Calculated properties

| formula | symmetry | method | remark | result |
|---|---|---|---|---|
| monoclinic Hg4TaCl6 | Pm | r²SCAN+rVV10 | - | cell volume 1157 Å³; number of atoms in the cell 44; volume per atom 26.30 Å³ |
| hexagonal Y2Co6Al3B | P-6m2 | HSE06 hybrid DFT | doubtful | unit cell volume 176.9 Å³; number of atoms in the cell 12; volume per atom 14.74 Å³ |
| hexagonal CaGa2 | P6/mmm | MS2 | - | volume of the unit cell 66.03 Å³; number of atoms in the cell 3 |
| BeZn5O6 | P31m | PET-OMat-S (machine-learned potential) | - | unit cell volume 135.7 Å³; number of formula units Z 1; volume per atom 11.31 Å³ |